monoclinic Co-Ni-Rh-Ir compound CoNi4Rh2Ir (P2/m) by r2SCAN meta-GGA → worst-axis resistivity scaling figure of merit ρ_0 × λ 10.2 ×10⁻¹⁶ Ω m², spin polarization P of the electric current 12 %